Computed values

Calculations on orthorhombic Ni5Al (Cmmm) (-4.5% axial strain in the [001] direction) with PBEsol (remark: without LO-TO splitting) yield a top zone-centre optical mode of 356 cm⁻¹.

Calculations on Mg on Y's site in Y2ZnSe4 (Fd-3m) (in the growth that favours it most) with r2SCAN+rVV10 with HSE06 band edges (remark: further charges may be stable) yield a formation energy at the VBM for charge state 0 of 1.23 eV and a formation energy at the VBM for charge state -1 of 1.37 eV.

With HSE06, we obtain for Bi_Zr in melt-quenched amorphous ZrSiO4 (remark: this method missed its lab check; a learned potential made the glass) a std. dev. over sites, vertical level vs. VBM, +1 → 0 of 0.32 eV, a std. dev. over sites, vertical level vs. VBM, 0 → +1 of 0.24 eV, a std. dev. over sites, vertical level vs. VBM, 0 → -1 of 0.30 eV, a std. dev. over sites, vertical level vs. VBM, -1 → 0 of 0.05 eV and a std. dev. over sites, vertical level vs. VBM, -2 → -1 of 0.40 eV.

Calculations on the N_O–Ti_Zr complex in baddeleyite (ZrO2) with HSE06 (remark: N_O–Ti_Zr(+5) may not be converged) yield an E(+4/+5) - E_VBM of 1.03 eV and an E_CBM - E(+4/+5) of 4.17 eV.

With r2SCAN+rVV10, we obtain for orthorhombic NH4CdCl3 (Pnma) an E_above_hull of 0.0 meV/atom, a cohesion energy of 3.11 eV atom⁻¹ and a volumetric mass density of 3.01 g/cm^3. Experiment gives it a density of 2.92 g/cm³ (orthorhombic).

Calculations on La2Cu7Al12 (P-3) with r²SCAN yield an elastic tensor component C11 of 155 GPa, an elastic tensor component C12 of 83.8 GPa, an elastic tensor component C13 of 58.6 GPa, an elastic tensor component C33 of 166 GPa, an elastic tensor component C44 of 46.5 GPa and an elastic tensor component C14 of -16.2 GPa.

With r²SCAN, we obtain for MgRhAs (P-62m) a worst-axis ρ0λ of 87.1 ×10⁻¹⁶ Ω m².

With r²SCAN, we obtain for triclinic Ti11O18 (P1) a mean atomic volume of 11 Å^3/atom.

Calculations on a film of Ag(001) on MgSiN2(100) (β-NaFeO2 structure) with r2SCAN+rVV10 yield an interfacial spacing d of 2.15 Å.

With r²SCAN, we obtain for K5Ba3Nb4Mo4O24 (C2) (remark: the magnetic order is undecided) a total magnetic moment per atom of 0.0 μ_B/atom.

Calculations on conduction-band electrons in trigonal Y2CF2 (P-3m1) with r2SCAN + SOC yield an absolute Seebeck coefficient S(T = 600 K) at doping level N = 1e+18 cm⁻³ of -633 μV K⁻¹, an absolute Seebeck coefficient S(T = 600 K) at doping level N = 1e+19 cm⁻³ of -435 μV K⁻¹, an absolute Seebeck coefficient S(T = 600 K) at doping level N = 1e+20 cm⁻³ of -242 μV K⁻¹ and an absolute Seebeck coefficient S(T = 600 K) at doping level N = 1e+21 cm⁻³ of -88 μV K⁻¹.

With r²SCAN, we obtain for melt-quenched amorphous GeSe (atomic ratio Ge:Se = 23:77) (remark: a learned potential made the glass) a static dielectric constant ε0 of 8.051.

Calculations on rhombohedral FeVF6 (R-3) (at a temperature of 300 K) with r2SCAN+U yield a heat-carrier mean free path (median) of 15 nm, a median speed of heat-carrying phonons of 3.2 km/s and a median τph (heat carriers) of 4.7 ps.

With r2SCAN+U+rVV10, we obtain for trigonal KLiWBr6 (P-31c) a W magnetic moment of 1.41 Bohr magnetons.

Calculations on trigonal Nb3ICl7 (P3m1) with r2SCAN+rVV10 yield a highest lattice vibrational frequency of 376 cm⁻¹, a maximum ωLO(Γ) of 375 cm⁻¹, an average phonon frequency of 201 cm⁻¹, a Debye temperature θD from the average phonon frequency of 386 K and a phonon zero-point energy EZP of 37.5 meV/atom.

With r²SCAN, we obtain for monoclinic Cu2InSeS2 (Cc) a volumetric mass density of 5.11 g/cm^3, an energy above the convex hull of competing phases of 3 meV/atom, a cohesion energy of 3.61 eV atom⁻¹ and a Fermi-level density of states of 0.51 per eV per atom.

With r²SCAN, we obtain for tetragonal EuMgGa3 (I-4m2) a R at λ = 450 nm of 56 %, a R at λ = 550 nm of 55 %, a R at λ = 633 nm of 53 % and a R at λ = 650 nm of 53 %.

With r²SCAN, we obtain for tetragonal Ba4SrZn5 (P4/mmm) a mean atomic volume of 33 Å^3/atom.

With PBEsol+SOC, we obtain for the (11-20) surface of BaPdAs (P-6m2) (4.3 Å film) a calculated VBM–CBM gap of 0.0 eV.

Calculations on monoclinic Mg2ZrNb3N6 (C2/m) with r²SCAN yield a nearest-neighbour bond length d(Nb–N) of 2.11 Å, a nearest-neighbour bond length d(Mg–N) of 2.18 Å and a nearest-neighbour bond length d(Zr–N) of 2.22 Å.

With r2SCAN+rVV10, we obtain for monoclinic Sn3Se2S2 (C2/m) an E_f of -0.5 eV atom⁻¹.

With r2SCAN+U, we obtain for orthorhombic PbCuCo2F8 (Cmmm) a 3d orbital population per Co atom (occupied states) of 7.1, a Co 3d-band center vs. VBM (occupied states) of -2.43 eV, a 2p orbital population per F atom (occupied states) of 5.7 and a F 2p-band center vs. VBM (occupied states) of -4.04 eV.

With r²SCAN, we obtain for CaMgRh (Imma) an interband part of Im ε(ω) at a photon energy of 3 eV of 8.4 and an interband part of Im ε(ω) at a photon energy of 5 eV of 4.0.

Calculations on orthorhombic HfFe2SiC (Cmcm) with r²SCAN yield a total magnetic moment per atom of 0.0 μ_B/atom.